Calculated properties

- Zr5O2N5 (C2/m): DFT-r2SCAN N(EF) 0.085 per eV per atom
- Ca2FeB2O6 (P-1): r²SCAN+U electric field gradient Vzz at B 2.68 ×10²¹ V/m², quadrupole asymmetry parameter for boron 0.12, B quadrupolar coupling constant CQ (absolute value) 2.63 MHz, max. NQR freq. (B) 1.32 MHz
- CaH2P2O7 (C2/c), C on O's site, site 4e at 0 0.53 0.25: DFT-HSE06 (remark: further charges may be stable) (4+/2+) level relative to the valence band maximum 1.69 eV, (4+/2+) level's depth below the conduction band minimum 6.01 eV, (2+/0) level relative to the valence band maximum 3.07 eV, (2+/0) level's depth below the conduction band minimum 4.63 eV, (0/-) level relative to the valence band maximum 3.24 eV, (0/-) level's depth below the conduction band minimum 4.46 eV
- Sn3Rh2Ba3 (Cmcm): DFT-r2SCAN formation energy per atom -0.6 eV per atom
- Zn3Ir (I4/mmm), 193Ir Mössbauer spectrum: DFT-r2SCAN Ir IS vs. Ir metal -0.79 mm/s
- Pt2MoTi (Pmma): DFT-r2SCAN (remark: the magnetic order is undecided) total magnetic moment per atom 0.0 Bohr magnetons per atom
- Pb2HgMgAs4 (I-4), +0.5% biaxial strain in the (001) plane: MACE-MPA-0+D3(BJ) (machine-learned potential) energy difference ΔE with respect to the unstrained lattice 0.123 meV/atom, average in-plane stress (tensile positive) 0.135 GPa
- Ag2P2O7 (C2/m): MACE-MPA-0 (machine-learned potential) lowest zone-center optical phonon frequency (negative if imaginary) 19.18 cm⁻¹
- ZnKAs (P63/mmc): r²SCAN+rVV10 K RMS displacement per axis at 298 K 0.132 Å, Zn RMS displacement per axis at 298 K 0.104 Å, As RMS displacement per axis at 298 K 0.112 Å
- InGaS3 (Cmc21), electrons: HSE06+SOC thermopower at room temperature for a doping level of 1e+18 cm⁻³ -312 uV/K, thermopower at room temperature for a doping level of 1e+19 cm⁻³ -136 uV/K, thermopower at room temperature for a doping level of 1e+20 cm⁻³ -35 uV/K
- La3PtGe3 (Imm2): DFT-r2SCAN (remark: the magnetic order is undecided) total magnetic moment per atom 0.1 Bohr magnetons per atom
- CeSc2WO8 (Cmmm): DFT-r2SCAN energy spacing of the two uppermost valence bands 0.12 eV
- Fe2Pt5Ge (Pbam): DFT-r2SCAN average volume of iron atoms by Bader partitioning 9.7 Å^3, average volume of platinum atoms by Bader partitioning 17.2 Å^3, average volume of germanium atoms by Bader partitioning 11.5 Å^3
- IrRh2Mg (Cmmm): DFT-r2SCAN (remark: metallic, and in good metals electrons carry most of the heat) B/G 2.01, longitudinal speed of sound 5.54 km/s, transverse speed of sound 3.03 km/s, mean sound speed 3.38 km/s, θ_Debye 416 K, theoretical minimum κL 1.1 W m-1 K-1
- SnInPtCa (Cmc21), at 2 GPa: PET-MAD-S 1.6 (machine-learned potential) compression modulus 74 GPa
- CoLa2Ba2Te2O12 (R-3): r²SCAN+U phonon cut-off frequency ν_max 722 cm⁻¹, ωLO,max at Γ 722 cm⁻¹, mean vibrational frequency 322 cm⁻¹, Debye temperature θD from the average phonon frequency 617 K, largest phonon DOS gap 31 cm⁻¹, zero-point energy correction 59.8 meV/atom
- Ti2O9P2 (P-1), at 600 K: DFT-r2SCAN cubic force at classical thermal amplitudes (% of harmonic) 19
- CuErSi (P63/mmc): DFT-r2SCAN compression modulus 105 GPa
- melt-quenched amorphous O0.6364La0.1818Hf0.1818, F-for-O substitution, mean over sites: DFT-HSE06 (remark: this method failed its lab check; a learned potential made the glass; only 1 of 6 sites gave a value) U_eff (q = 0) -0.49 eV
- C5H10N2O6 (P21): r²SCAN+rVV10 C46 3.8 GPa
- Bi2Se3 (P21/m), (100) surface, ending in Se over BiSe: r²SCAN+rVV10 scalar surface stress ½ Tr f (positive if tensile) 0.0 N/m
- La4MgZn2Al (R-3m): DFT-r2SCAN (remark: metallic, and in good metals electrons carry most of the heat) B/G 1.89, longitudinal speed of sound 3.66 km/s, transverse speed of sound 2.04 km/s, mean sound speed 2.27 km/s, θ_Debye 223 K, theoretical minimum κL 0.47 W m-1 K-1
- orthorhombic CuSbS2(001)/emplectite BiCuS2(001): r²SCAN+rVV10 ideal work of separation (W_sep) 0.756 J/m², shortest interatomic distance across the interface 2.28 Å, interface dipole 0.256 eV
- InCu5O4 (P-1): DFT-r2SCAN calculated energy gap 0.0 eV
- Sr3Zn2P4 (C2/m): DFT-r2SCAN cell volume per atom 23 Å³/atom
- AlSb (aluminum antimonide), Te-for-Sb substitution, in the growth that favours it most: r²SCAN+rVV10 with HSE06 band edges (remark: further charges may be stable) defect formation energy at the valence band maximum (q = +1) -0.41 eV, defect formation energy at the valence band maximum (q = -1) 2.87 eV
- Cu2RbBr3 (Cmcm): r²SCAN+rVV10 electron effective mass m* 0.33 mₑ
- HfTaNbC3 (P3m1), +2.4% biaxial strain in the (11-20) plane: DFT-r2SCAN density of electronic states g(E) within roughly 0.2 eV on either side of the Fermi level 0.281 states/eV per atom, ħω_p (directional average) 5.549 eV, ρ × λ (directional average) 11.94 10⁻¹⁶ Ω m², energy difference ΔE with respect to the unstrained lattice 25.14 meV/atom, average in-plane stress (tensile positive) 14.17 GPa
- ZnSr2P2 (Cmc21), electrons: HSE06+SOC thermopower at 600 K for a doping level of 1e+18 cm⁻³ -526 uV/K, thermopower at 600 K for a doping level of 1e+19 cm⁻³ -330 uV/K, thermopower at 600 K for a doping level of 1e+20 cm⁻³ -153 uV/K, thermopower at 600 K for a doping level of 1e+21 cm⁻³ -62 uV/K
- Hf2CN (R-3m): DFT-r2SCAN free-carrier plasma energy without interband screening 6.94 eV, lowest principal unscreened plasma frequency 6.65 eV, lowest volume plasmon energy Ep 22.17 eV, localized surface plasmon resonance quality factor −ε1/ε2 at 633 nm 0.93, opaque-surface solar absorptance α_sol 37 %, VLT (10 nm film) 70 %
- AgYBaTe3 (Cmcm): HSE06+SOC thermopower S (undoped, a direction, 600 K) -79 uV/K, thermopower S (undoped, a direction, 900 K) -129 uV/K, undoped b-axis Seebeck coefficient at 900 K 17 uV/K, intrinsic c-axis thermopower at 600 K 460 uV/K, intrinsic c-axis thermopower at 900 K 337 uV/K
- FeRaTeO6 (P312): r²SCAN+U E_above_hull 12 meV/atom, calculated density 6.01 g/cc, formation energy per atom including spin-orbit coupling -1.784 eV per atom